{"compound": "Cr₅Al₂C₃", "space_group": "R3̄m", "method": "the RPA on formation and cohesion (on r²SCAN's orbitals)", "cohesive energy by the RPA [eV per atom]": 4.70, "formation energy by the RPA [eV per atom]": -0.11}